Simulation summary

Crystal	Symmetry	Theory	Result
monoclinic Sc<sub>2</sub>Au<sub>6</sub>In	C2/m	DFT (r2SCAN)	avg. Bader charge (Sc) 1.70 e; avg. Bader charge (Au) -0.70 e; avg. Bader charge (In) 0.78 e
coulsellite (Na<sub>3</sub>CaMg<sub>3</sub>AlF<sub>14</sub>)	-	DFT (r2SCAN)	average volume of sodium atoms by Bader partitioning 8.3 Å3; average volume of calcium atoms by Bader partitioning 11.7 Å3; average volume of magnesium atoms by Bader partitioning 4.4 Å3; average volume of aluminum atoms by Bader partitioning 3.0 Å3; average volume of fluorine atoms by Bader partitioning 14.7 Å3